Simulation summary

| crystal | space group | system | theory | scattering efficiency of the strongest Raman line between 150 and 450 cm⁻¹ in HSE06 [10⁻⁹ per cm and steradian] | scattering efficiency of all the Raman lines between 150 and 450 cm⁻¹, longitudinal ones aside, in HSE06 [10⁻⁹ per cm and steradian] | share of the strongest Raman line between 150 and 450 cm⁻¹ in the spectrum's area, in HSE06 [%] |
|---|---|---|---|---|---|---|
| CsGe2Br5 | P1 | window: 150 450 | HSE06 hybrid DFT | 601.2 | 1374.2 | 18 |